{"compound": "GaFeGe", "space_group": "#70", "method": "r2SCAN", "conventional cell volume (Z = 16) [Å³]": 699.8}
{"compound": "Y₂PbSi₂S₈", "space_group": "#9", "method": "r2SCAN", "conventional cell volume (52 atoms) [Å³]": 1193}
{"compound": "MnMgS₂", "space_group": "#31", "method": "r2SCAN+rVV10", "conventional cell volume [Å³]": 180.2, "number of formula units Z": 2}
{"compound": "PdOsLu", "space_group": "#1", "method": "r2SCAN", "conventional cell volume (Z = 11) [Å³]": 588.4}
{"compound": "Sb₄TeSe₃Cl₄", "space_group": "#156", "method": "r2SCAN+D3(BJ)", "cell volume V [Å³]": 352.9, "number of formula units Z": 1}
{"compound": "Ti₅La₅NaO₁₈", "space_group": "#146", "method": "r2SCAN", "volume of the conventional unit cell (hexagonal axes) [Å³]": 1050, "number of formula units Z": 3}
{"compound": "Pb₂SnP₂Se₆", "space_group": "#143", "method": "r2SCAN", "unit cell volume [Å³]": 314.0, "number of formula units Z": 1}
{"compound": "ZrBiSr₂O₆", "space_group": "#14", "method": "r2SCAN", "unit cell volume (20 atoms) [Å³]": 294.0}
{"compound": "OsBeGe", "space_group": "#107", "method": "N12", "volume of the conventional unit cell [Å³]": 71.60, "number of atoms in the cell": 6}
{"compound": "CuCo₄Ti", "space_group": "#216", "method": "rev-vdW-DF2", "cell volume V [Å³]": 280.1, "number of formula units Z": 4}
{"compound": "Mo₂NbRbTe₃", "space_group": "#11", "method": "r2SCAN", "unit cell volume (Z = 2) [Å³]": 412.7}
{"compound": "Mg2AlGa3O8", "space_group": "R-3m", "method": "PBEsol", "conventional cell volume (hexagonal axes) [Å³]": 429.2, "number of atoms in the cell": 42}